{"formula": "VNpKO6", "sg": "C2, monoclinic", "xc": "r2SCAN meta-GGA", "enthalpy of formation [eV atom⁻¹]": -2.74}
{"formula": "In3LiAs2Te2", "sg": "P-4m2, tetragonal", "xc": "PET-OMat-S (machine-learned potential)", "enthalpy of formation [eV atom⁻¹]": -0.43}
{"formula": "NpCe3Tl3Se8", "sg": "R-3m, rhombohedral", "xc": "r²SCAN+rVV10", "enthalpy of formation [eV atom⁻¹]": -1.56}
{"formula": "AgSbSe", "sg": "Pnma, orthorhombic", "xc": "optB88-vdW", "remark": "doubtful: it includes the strain energy of another functional's geometry", "enthalpy of formation [eV atom⁻¹]": 0.03}
{"formula": "NiCaCs2Cl6", "sg": "R-3m, rhombohedral", "xc": "r²SCAN+U+rVV10", "enthalpy of formation [eV atom⁻¹]": -2.09}
{"formula": "AlNi4Y", "sg": "Cmmm, orthorhombic", "xc": "HSE06 hybrid DFT", "enthalpy of formation [eV atom⁻¹]": -0.49}
{"formula": "Al9Mn2La", "sg": "P6/mmm, hexagonal", "xc": "r2SCAN meta-GGA", "enthalpy of formation [eV atom⁻¹]": -0.23}
{"formula": "C6H12O8·H2O", "sg": "P-1, triclinic", "xc": "r²SCAN+rVV10", "enthalpy of formation [eV atom⁻¹]": -0.74}